## Cmc21 Mg2PN3(100) on P63mc BeO(0001)A
r2SCAN+rVV10 with HSE06 band edges results
valence offset (film less substrate): 3.25 eV
conduction offset (film less substrate): -1.19 eV

## R-3m BaGeF6(11-20) on F-43m AlAs(110)
r2SCAN+rVV10 with HSE06 band edges results
valence offset (film less substrate): -5.93 eV
conduction offset (film less substrate): 0.64 eV

## cubic SiGe(110) deposited on cubic KZnF3(100), lattice match 3
r2SCAN+rVV10 with HSE06 band edges results
valence offset (film less substrate): 3.50 eV
conduction offset (film less substrate): -1.87 eV

## orthorhombic BiInO3(010) deposited on monoclinic BaBiO3(111), lattice match 2
r2SCAN+rVV10 with HSE06 band edges results
valence offset (film less substrate): -0.774 eV
conduction offset (film less substrate): 2.48 eV

## trigonal Si3N4(10-10) deposited on orthorhombic LaGaO3(100)
r2SCAN+rVV10 with HSE06 band edges results
valence offset (film less substrate): 2.33 eV
conduction offset (film less substrate): 2.97 eV

## P-4m2 Ga2AsP(100) [zincblende (110)] on Pnma Sb2S3(100)
r2SCAN+rVV10 with HSE06 band edges results
valence offset (film less substrate): 1.18 eV
conduction offset (film less substrate): 1.15 eV

## F-43m BeTe(111)B on P21/c BaO2H2(001)
r2SCAN+rVV10 with HSE06 band edges results
valence offset (film less substrate): 3.33 eV
conduction offset (film less substrate): -0.760 eV

## rhombohedral ZnSnO3(11-20) deposited on monoclinic SrNb2O6(010), lattice match 2
r2SCAN+rVV10 with HSE06 band edges results
valence offset (film less substrate): -0.151 eV
conduction offset (film less substrate): -1.51 eV

## cubic CaS(100) deposited on tetragonal ZnSnAs2(100)
r2SCAN+rVV10 with HSE06 band edges results
valence offset (film less substrate): -2.23 eV
conduction offset (film less substrate): 0.527 eV

## tetragonal ZnSiAs2(110) deposited on tetragonal CuGaSe2(110)
r2SCAN+rVV10 with HSE06 band edges results
valence offset (film less substrate): 0.251 eV
conduction offset (film less substrate): 0.581 eV

## Fm-3m PbTe(100) on Pm-3m PbTiO3(100)
r2SCAN+rVV10 with HSE06 band edges results
valence offset (film less substrate): 2.11 eV
conduction offset (film less substrate): -0.215 eV

## chalcopyrite-type CuPN2(100) deposited on hexagonal CdSe(0001)A
r2SCAN+rVV10 with HSE06 band edges results
valence offset (film less substrate): -0.0143 eV
conduction offset (film less substrate): 1.82 eV

## rhombohedral Al2O3(0001) deposited on rhombohedral LiCoO2(0001)
r2SCAN+rVV10 with HSE06 band edges results
valence offset (film less substrate): -0.256 eV
conduction offset (film less substrate): 3.69 eV

## chalcopyrite AgInTe2(110) deposited on zinc-blende AgI(110)
r2SCAN+rVV10 with HSE06 band edges results
remark: not checked against measurements
valence offset (film less substrate): 0.59 eV
conduction offset (film less substrate): -0.89 eV

## rhombohedral NaRhO2(0001) deposited on tetragonal AlInP2(112) [zincblende (110)]
r2SCAN+rVV10 with HSE06 band edges results
valence offset (film less substrate): 0.474 eV
conduction offset (film less substrate): 1.53 eV

## tetragonal CaMoO4(001) deposited on t-ZrO2(001)
r2SCAN+rVV10 with HSE06 band edges results
valence offset (film less substrate): -0.33 eV
conduction offset (film less substrate): -1.20 eV

## rhombohedral InGaZnO4(11-20) deposited on loellingite FeAs2(010)
r2SCAN+rVV10 with HSE06 band edges results
valence offset (film less substrate): -1.68 eV
conduction offset (film less substrate): -0.01 eV

## rhombohedral Sb2Te2Se(0001) deposited on cubic GaAs(111)A, lattice match 2
r2SCAN+rVV10 with HSE06 band edges results
valence offset (film less substrate): -0.361 eV
conduction offset (film less substrate): -1.46 eV

## tetragonal CuAlSe2(103) deposited on cubic Rb2Se(111), lattice match 2
r2SCAN+rVV10 with HSE06 band edges results
valence offset (film less substrate): -1.38 eV
conduction offset (film less substrate): -1.70 eV

## wurtz-stannite AgCd2GaS4(010) deposited on wurtzite-kesterite Ag2ZnSiS4(010)
r2SCAN+rVV10 with HSE06 band edges results
valence offset (film less substrate): 0.187 eV
conduction offset (film less substrate): -0.567 eV

## trigonal MgCl2(0001) deposited on orthorhombic Bi2S3(100)
r2SCAN+rVV10 with HSE06 band edges results
valence offset (film less substrate): -2.84 eV
conduction offset (film less substrate): 2.54 eV

## P-4m2 InGaSb2(112) [zincblende (110)] on I-42d AgAlTe2(110), fit 2
r2SCAN+rVV10 results
remark: not checked against measurements
valence offset (film less substrate): 0.75 eV
conduction offset (film less substrate): -0.98 eV

## cubic KMnF3(110) deposited on orthorhombic SiS2(010)
r2SCAN+rVV10 with HSE06 band edges results
valence offset (film less substrate): 0.33 eV
conduction offset (film less substrate): 1.53 eV

## Fm-3m MgO(100) on F-43m GaSb(100), fit 2
r2SCAN+rVV10 with HSE06 band edges results
valence offset (film less substrate): -3.81 eV
conduction offset (film less substrate): 2.27 eV